DFT results

* tetragonal Al₁₄Au₉Sm₂ (space group I4/mmm), temperature: melting, phases: both: ab initio molecular dynamics (r2SCAN, at a learned potential's melting point) (remark: with its light atoms made heavier) liquid-phase diffusion constant ⟨D⟩ averaged over all atoms at the computed melting point, from DFT-MD 2.1 10⁻⁵ cm²/s